formula & space group & functional & result \\
\hline
TaGaSeCl4 & C2, no. 5 & r2SCAN+SOC & conventional cell volume 396.5 Å³; number of atoms in the cell 14 \\
CsNaMgO2 & C2/c, no. 15 & DFT (r2SCAN) & conventional cell volume (Z = 4) 334.6 Å³ \\
GeSc2Se2Te2 & Imm2, no. 44 & PET-OMAD-S (machine-learned potential) & conventional cell volume 356.0 Å³; number of atoms in the cell 14 \\
CsLiPtSe3 & C2/m & vdW-DF-cx & conventional cell volume 637.9 Å³; number of formula units Z 4 \\
InAl5Sb6 & Pm, no. 6 & DFT (LDA) & conventional cell volume (12 atoms) 350.3 Å³ \\
Cd2SeS & P3m1, no. 156 & hybrid DFT (HSE06) & conventional cell volume 108.7 Å³; number of formula units Z 1 \\
La3V4O12 & P4_2/mmc, no. 131 & DFT (r2SCAN) & conventional cell volume 452.6 Å³; number of atoms in the cell 38 \\
Cs2HgSn & Cmme, no. 67 & DFT (r2SCAN) & conventional cell volume (Z = 4) 772.0 Å³ \\
EuIrGe3 & I4mm, no. 107 & r2SCANh & conventional cell volume 196.6 Å³; number of atoms in the cell 10; volume per atom 19.66 Å³ \\
ZnGa2O2 & P21/c & DFT (r2SCAN) & conventional cell volume 878.5 Å³; number of formula units Z 14 \\
Ga3BP4 & P-43m, no. 215 & DFT-PBE & conventional cell volume 148.7 Å³; number of atoms in the cell 8 \\
Sc3Ni4Sb3 & P3m1, no. 156 & DFT-PBE & conventional cell volume 176.8 Å³; number of atoms in the cell 10 \\